Computed values

crystal & space group & system & functional & result \\
\hline
copper phosphide (CuP10) & P-1, #2 & interstitial H atom & HSE06 & (+1/-1) defect level above the top of the valence band 1.14 eV; (+1/-1) defect level below the bottom of the conduction band 0.53 eV \\
ordered Hg0.25Cd0.75Te & P-4m2, #115 & Li replacing Hg & r2SCAN+rVV10 with HSE06 band edges & (0/-1) defect level above the top of the valence band 0.03 eV; (0/-1) defect level below the bottom of the conduction band 1.08 eV \\